First-principles data

We ran r²SCAN on NbZr2C [Cmcm, #63] and found that its unit-cell volume is 268.0 Å³ and its number of atoms in the cell is 16. We ran PBE on rock-salt indium phosphide [Fm-3m, #225] and found that its cell volume is 169.8 Å³, its number of formula units Z is 4 and its volume per atom is 21.23 Å³.